DFT results

At the r2SCAN meta-GGA level, ZnRhNb₂ (space group P4/mmm) shows an unscreened Drude plasma frequency ħω_p of 5.90 eV, a minimum unscreened plasma energy over polarizations of 5.56 eV, an energy of the lowest plasmon mode of 14.40 eV, a plasmonic quality factor −ε_1/ε_2 at 633 nm of 0.71, an α_s (opaque sample) of 32 % and a VLT (10 nm film) of 24 %.
At the r2SCAN meta-GGA level, InPt₂Ti₂ (space group P4/mbm) shows an unscreened Drude plasma frequency ħω_p of 4.06 eV, a minimum unscreened plasma energy over polarizations of 2.79 eV, an energy of the lowest plasmon mode of 12.87 eV, an α_s (opaque sample) of 41 %, a VLT (10 nm film) of 19 % and a width of the hyperbolic region of 0.00 eV.
At the r2SCAN meta-GGA level, YbRhSn (space group P-62m) shows an unscreened Drude plasma frequency ħω_p of 2.48 eV, a minimum unscreened plasma energy over polarizations of 2.31 eV, an energy of the lowest plasmon mode of 14.40 eV, a plasmonic quality factor −ε_1/ε_2 at 633 nm of 0.21, an α_s (opaque sample) of 40 % and a VLT (10 nm film) of 29 %.
At the r2SCAN+rVV10 level, CaSrSb₂As₂ (space group Pm) shows an unscreened Drude plasma frequency ħω_p of 3.03 eV, a minimum unscreened plasma energy over polarizations of 1.35 eV, an energy of the lowest plasmon mode of 13.67 eV, a plasmonic quality factor −ε_1/ε_2 at 633 nm of 0.56 and an α_s (opaque sample) of 47 %.
At the r2SCAN meta-GGA level, NbPd2Pt9 (space group P4/mmm) shows an unscreened Drude plasma frequency ħω_p of 4.30 eV, a minimum unscreened plasma energy over polarizations of 3.59 eV, a plasmonic quality factor −ε_1/ε_2 at 633 nm of 0.59, an α_s (opaque sample) of 27 %, a VLT (10 nm film) of 17 % and a width of the hyperbolic region of 0.00 eV.
At the r2SCAN meta-GGA level, SnCr₄GeN₂ (space group P6̄m2) shows an unscreened Drude plasma frequency ħω_p of 3.20 eV, a minimum unscreened plasma energy over polarizations of 1.60 eV, an energy of the lowest plasmon mode of 15.46 eV, an α_s (opaque sample) of 46 %, a VLT (10 nm film) of 22 % and a width of the hyperbolic region of 0.06 eV.
At the r2SCAN meta-GGA level, AlNi₂Ho₂ (space group Immm) shows an unscreened Drude plasma frequency ħω_p of 4.02 eV, a minimum unscreened plasma energy over polarizations of 2.82 eV, an energy of the lowest plasmon mode of 14.63 eV, a plasmonic quality factor −ε_1/ε_2 at 633 nm of 0.10, an α_s (opaque sample) of 39 % and a VLT (10 nm film) of 25 %.
According to r2SCAN meta-GGA, ditungsten nitride (space group P6₃/mmc) has an unscreened Drude plasma frequency ħω_p of 5.59 eV, a minimum unscreened plasma energy over polarizations of 5.48 eV, an α_s (opaque sample) of 48 %, a VLT (10 nm film) of 27 %, a width of the hyperbolic region of 0.00 eV and an average interband ε₂ between 800 and 2500 nm of 14.
At the r2SCAN meta-GGA level, Ca2CuN (space group Cmcm) shows an unscreened Drude plasma frequency ħω_p of 2.50 eV, a minimum unscreened plasma energy over polarizations of 0.27 eV, an energy of the lowest plasmon mode of 1.08 eV, a width Δ(ħω) of the transparency band above the plasmon of 0.00 eV, an α_s (opaque sample) of 55 % and a VLT (10 nm film) of 42 %.
At the r2SCAN meta-GGA level, Rh₄SiP (space group R3̄m) shows an unscreened Drude plasma frequency ħω_p of 7.05 eV, a minimum unscreened plasma energy over polarizations of 6.95 eV, an energy of the lowest plasmon mode of 22.29 eV, a plasmonic quality factor −ε_1/ε_2 at 633 nm of 0.30, an α_s (opaque sample) of 33 % and a VLT (10 nm film) of 32 %.
According to r2SCAN meta-GGA, In₂Sc₄CN (space group P3̄m1) has an unscreened Drude plasma frequency ħω_p of 4.04 eV, a minimum unscreened plasma energy over polarizations of 0.74 eV, an energy of the lowest plasmon mode of 12.71 eV, an α_s (opaque sample) of 48 %, a VLT (10 nm film) of 37 % and a width of the hyperbolic region of 0.00 eV.
At the r2SCAN meta-GGA level, Ga₅PtZr (space group P4/mmm) shows an unscreened Drude plasma frequency ħω_p of 5.74 eV, a minimum unscreened plasma energy over polarizations of 4.15 eV, an energy of the lowest plasmon mode of 14.98 eV, a plasmonic quality factor −ε_1/ε_2 at 633 nm of 0.13, an α_s (opaque sample) of 35 % and a VLT (10 nm film) of 23 %.
At the r2SCAN meta-GGA level, Ta₂AgO₆ (space group P4/mmm) shows an unscreened Drude plasma frequency ħω_p of 1.52 eV, a minimum unscreened plasma energy over polarizations of 0.75 eV, an energy of the lowest plasmon mode of 0.96 eV, a width Δ(ħω) of the transparency band above the plasmon of 0.00 eV, an α_s (opaque sample) of 83 % and a VLT (10 nm film) of 89 %.
At the r2SCAN meta-GGA level, RhCe₂N₃ (space group Immm) shows an unscreened Drude plasma frequency ħω_p of 1.83 eV, a minimum unscreened plasma energy over polarizations of 0.43 eV, an energy of the lowest plasmon mode of 12.70 eV, a plasmonic quality factor −ε_1/ε_2 at 633 nm of 0.03, an α_s (opaque sample) of 55 % and a VLT (10 nm film) of 42 %.
At the r2SCAN+rVV10 level, Y₂SrSe₃ (space group Immm) shows an unscreened Drude plasma frequency ħω_p of 4.77 eV, a minimum unscreened plasma energy over polarizations of 4.21 eV, an energy of the lowest plasmon mode of 2.24 eV, a width Δ(ħω) of the transparency band above the plasmon of 0.44 eV, a plasmonic quality factor −ε_1/ε_2 at 633 nm of 1.2 and an α_s (opaque sample) of 44 %.
At the r2SCAN meta-GGA level, Sc3MgPt4 (space group P4/mmm) shows an unscreened Drude plasma frequency ħω_p of 6.90 eV, an energy of the lowest plasmon mode of 11.88 eV, a plasmonic quality factor −ε_1/ε_2 at 633 nm of 1.5, an α_s (opaque sample) of 29 %, a VLT (10 nm film) of 57 % and a width of the hyperbolic region of 0.00 eV.
According to r2SCAN meta-GGA, V₃TiC (space group Pnma) has an unscreened Drude plasma frequency ħω_p of 2.81 eV, a minimum unscreened plasma energy over polarizations of 1.62 eV, an energy of the lowest plasmon mode of 15.34 eV, an α_s (opaque sample) of 41 %, a VLT (10 nm film) of 20 % and a width of the hyperbolic region of 0.00 eV.
Measurements on TaSi2 (P6222) find a plasma energy of 2.6 eV (optical). According to r2SCAN meta-GGA, TaSi2 (space group I4/mmm) has an unscreened Drude plasma frequency ħω_p of 5.85 eV, a minimum unscreened plasma energy over polarizations of 5.04 eV, an energy of the lowest plasmon mode of 20.82 eV, an α_s (opaque sample) of 47 %, a VLT (10 nm film) of 23 % and a width of the hyperbolic region of 0.00 eV.
According to r2SCAN+rVV10, Bi₄AuMg₁₀ (space group I4/m) has an unscreened Drude plasma frequency ħω_p of 3.16 eV, a minimum unscreened plasma energy over polarizations of 3.10 eV, an energy of the lowest plasmon mode of 0.83 eV, a width Δ(ħω) of the transparency band above the plasmon of 0.00 eV, an α_s (opaque sample) of 53 % and a VLT (10 nm film) of 22 %.
At the r2SCAN meta-GGA level, Pd₂YP₂ (space group P4/nmm) shows an unscreened Drude plasma frequency ħω_p of 4.16 eV, a minimum unscreened plasma energy over polarizations of 2.77 eV, an energy of the lowest plasmon mode of 17.97 eV, an α_s (opaque sample) of 44 %, a VLT (10 nm film) of 30 % and a width of the hyperbolic region of 0.00 eV.
According to r2SCAN meta-GGA, Cu₂BaGe (space group Pmmn) has an unscreened Drude plasma frequency ħω_p of 3.08 eV, a minimum unscreened plasma energy over polarizations of 1.65 eV, an energy of the lowest plasmon mode of 10.93 eV, an α_s (opaque sample) of 50 %, a VLT (10 nm film) of 33 % and a width of the hyperbolic region of 0.13 eV.
At the r2SCAN meta-GGA level, CuCo₂La₄ (space group Cmcm) shows an unscreened Drude plasma frequency ħω_p of 2.56 eV, a minimum unscreened plasma energy over polarizations of 2.27 eV, an energy of the lowest plasmon mode of 10.03 eV, a plasmonic quality factor −ε_1/ε_2 at 633 nm of 0.30, an α_s (opaque sample) of 37 % and a VLT (10 nm film) of 21 %.
At the r2SCAN meta-GGA level, La12Ni6Ge (space group Im-3) shows an unscreened Drude plasma frequency ħω_p of 2.04 eV, an energy of the lowest plasmon mode of 11.04 eV, a plasmonic quality factor −ε_1/ε_2 at 633 nm of 0.25, an α_s (opaque sample) of 38 %, a VLT (10 nm film) of 26 % and an average interband ε₂ between 800 and 2500 nm of 47.
According to r2SCAN meta-GGA, Rh₂GeAs (space group Pmc2₁) has an unscreened Drude plasma frequency ħω_p of 3.61 eV, a minimum unscreened plasma energy over polarizations of 2.71 eV, an energy of the lowest plasmon mode of 21.16 eV, an α_s (opaque sample) of 50 %, a VLT (10 nm film) of 20 % and a width of the hyperbolic region of 0.05 eV.
At the r2SCAN meta-GGA level, AgPdLaSi₂ (space group I4̄m2) shows an unscreened Drude plasma frequency ħω_p of 5.17 eV, a minimum unscreened plasma energy over polarizations of 4.73 eV, an energy of the lowest plasmon mode of 14.10 eV, an α_s (opaque sample) of 46 %, a VLT (10 nm film) of 34 % and a width of the hyperbolic region of 0.00 eV.
At the r2SCAN meta-GGA level, BiAgPt₄ (space group F4̄3m) shows an unscreened Drude plasma frequency ħω_p of 4.53 eV, a plasmonic quality factor −ε_1/ε_2 at 633 nm of 0.29, an α_s (opaque sample) of 36 %, a VLT (10 nm film) of 19 % and an average interband ε₂ between 800 and 2500 nm of 43.
According to r2SCAN meta-GGA, Al₃CuPt₂Zr₃ (space group P6̄2m) has an unscreened Drude plasma frequency ħω_p of 2.45 eV, a minimum unscreened plasma energy over polarizations of 1.43 eV, an energy of the lowest plasmon mode of 16.43 eV, a plasmonic quality factor −ε_1/ε_2 at 633 nm of 0.07, an α_s (opaque sample) of 41 % and a VLT (10 nm film) of 19 %.
At the r2SCAN meta-GGA level, V6WMo2 (space group Fmmm) shows an unscreened Drude plasma frequency ħω_p of 6.92 eV, a minimum unscreened plasma energy over polarizations of 6.35 eV, an energy of the lowest plasmon mode of 10.92 eV, a plasmonic quality factor −ε_1/ε_2 at 633 nm of 0.04, an α_s (opaque sample) of 35 % and a VLT (10 nm film) of 17 %.
At the r2SCAN meta-GGA level, Au2PtIn (space group I-4m2) shows an unscreened Drude plasma frequency ħω_p of 6.91 eV, a minimum unscreened plasma energy over polarizations of 6.07 eV, a plasmonic quality factor −ε_1/ε_2 at 633 nm of 0.11, an α_s (opaque sample) of 35 %, a VLT (10 nm film) of 30 % and a width of the hyperbolic region of 0.00 eV.
At the r2SCAN meta-GGA level, Sc3Sb2Se (space group Immm) shows an unscreened Drude plasma frequency ħω_p of 3.71 eV, a minimum unscreened plasma energy over polarizations of 3.55 eV, an energy of the lowest plasmon mode of 16.78 eV, an α_s (opaque sample) of 59 %, a VLT (10 nm film) of 35 % and a width of the hyperbolic region of 0.00 eV.
According to r2SCAN meta-GGA, CaCu2GeSi (space group I4mm) has an unscreened Drude plasma frequency ħω_p of 5.93 eV, a minimum unscreened plasma energy over polarizations of 5.50 eV, an energy of the lowest plasmon mode of 14.92 eV, an α_s (opaque sample) of 43 %, a VLT (10 nm film) of 44 % and a width of the hyperbolic region of 0.00 eV.
At the r2SCAN meta-GGA level, PdNbP (space group Pnma) shows an unscreened Drude plasma frequency ħω_p of 2.66 eV, a minimum unscreened plasma energy over polarizations of 2.48 eV, an energy of the lowest plasmon mode of 21.28 eV, an α_s (opaque sample) of 46 %, a VLT (10 nm film) of 25 % and a width of the hyperbolic region of 0.00 eV.